Simulation summary

| Compound | Symmetry | Theory | Result | experiment |
|---|---|---|---|---|
| WCr8 | I4/mmm, #139 | r2SCAN | energy above hull 74 meV/atom; cohesive energy 3.91 eV/atom; states at Fermi level 0.15 per eV per atom; unenhanced Sommerfeld coefficient 3.24 mJ/(mol K²); density 8.39 g/cm³; formation energy with spin-orbit coupling 0.077 eV/atom | - |
| Sc4BiAsTe2 | P2/m, #10 | r2SCAN | energy above hull 61 meV/atom; cohesive energy 4.49 eV/atom; states at Fermi level 0.54 per eV per atom; unenhanced Sommerfeld coefficient 10.08 mJ/(mol K²); density 6.04 g/cm³; formation energy with spin-orbit coupling -1.258 eV/atom | - |
| jeppeite (potassium hexatitanate) (K2Ti6O13) | - | r2SCAN | isochoric heat capacity (50 K) 48 J/(mol K); isochoric heat capacity (100 K) 153 J/(mol K); isochoric heat capacity (200 K) 311 J/(mol K); isochoric heat capacity (298 K) 395 J/(mol K); isochoric heat capacity (600 K) 483 J/(mol K); isochoric heat capacity (1000 K) 508 J/(mol K) | heat capacity = 416 J/(mol K) (300 K) |
| Sc5As2 | C2/c, #15 | r2SCAN | energy above hull 38 meV/atom; cohesive energy 4.61 eV/atom; states at Fermi level 0.80 per eV per atom; unenhanced Sommerfeld coefficient 13.16 mJ/(mol K²); density 4.15 g/cm³ | - |
| ZrTe4 | P4/mcc, #124 | r2SCAN+rVV10 | energy above hull 19 meV/atom; cohesive energy 3.86 eV/atom; states at Fermi level 0.24 per eV per atom; unenhanced Sommerfeld coefficient 2.85 mJ/(mol K²); density 6.34 g/cm³; formation energy with spin-orbit coupling -0.653 eV/atom | - |
| Na6IrO6(O2) | P-1, #2 | r2SCAN | energy above hull 27 meV/atom; cohesive energy 3.71 eV/atom; states at Fermi level 0.28 per eV per atom; unenhanced Sommerfeld coefficient 10.1 mJ/(mol K²); density 4.15 g/cm³; formation energy with spin-orbit coupling -1.295 eV/atom | - |
| W3Cu | Pm-3n, #223 | r2SCAN | mean linear thermal expansion coefficient at 300 K 6.588 10⁻⁶/K; mean Grüneisen parameter at 300 K 2.073; heat capacity at constant pressure at 300 K 98.16 J/(mol K); entropy at 298.15 K 141.44 J/(mol K) | - |
| Pd3In | Pm-3m | PBEsol+DMFT | electronic heat capacity coefficient γ 4.748 mJ/(mol K²) | - |
| Cu2TiAs2 | P-3m1 | PBEsol+DMFT | electronic heat capacity coefficient γ 3.675 mJ/(mol K²) | - |
| SrNb | P-3m1 | PET-OMat, harmonic, on a structure that the potential relaxed and DFT didn't | ratio of the lowest phonon gap's upper edge to its lower (1 if there is no gap) by a learned potential 1; zero-point energy by a learned potential 19.7 meV per atom; vibrational entropy at 298 K by a learned potential 92.0 J/(mol K) | - |
| Mn5B3 | I4/mcm, #140 | r2SCAN | energy above hull 42 meV/atom; cohesive energy 4.65 eV/atom; states at Fermi level 0.39 per eV per atom; unenhanced Sommerfeld coefficient 7.36 mJ/(mol K²); density 7.00 g/cm³ | - |
| Ti3AlO | Cmcm, #63 | r2SCAN | energy above hull 2 meV/atom; cohesive energy 5.48 eV/atom; states at Fermi level 0.57 per eV per atom; unenhanced Sommerfeld coefficient 6.70 mJ/(mol K²); density 4.52 g/cm³ | - |
| MnPd9Cu2 | P4/mmm, #123 | r2SCAN | energy above hull 11 meV/atom; cohesive energy 4.16 eV/atom; states at Fermi level 0.85 per eV per atom; unenhanced Sommerfeld coefficient 24.0 mJ/(mol K²); density 10.97 g/cm³ | - |
| Li2VO(SO4)2 | I4cm, #108 | r2SCAN+U | vibrational entropy (50 K) 22 J/(mol K); vibrational entropy (100 K) 66 J/(mol K); vibrational entropy (200 K) 157 J/(mol K); vibrational entropy (298 K) 237 J/(mol K); vibrational entropy (600 K) 421 J/(mol K); vibrational entropy (1000 K) 582 J/(mol K) | - |
| B2 TiRh | - | r2SCAN | energy above hull 46 meV/atom; cohesive energy 5.83 eV/atom; states at Fermi level 1.38 per eV per atom; unenhanced Sommerfeld coefficient 6.48 mJ/(mol K²); density 8.48 g/cm³ | TiRh (phase not stated): Sommerfeld coefficient = 4.92 mJ/(mol K²) (low-temperature specific heat), density = 8.31 g/cm³ |
| LiBe4H5(BH4)4 | P-4, #81 | r2SCAN, harmonic | ratio of the lowest phonon gap's upper edge to its lower (1 if there is no gap) by r2SCAN 1.12; zero-point energy by r2SCAN 199.3 meV per atom; vibrational entropy at 298 K by r2SCAN 306 J/(mol K) | - |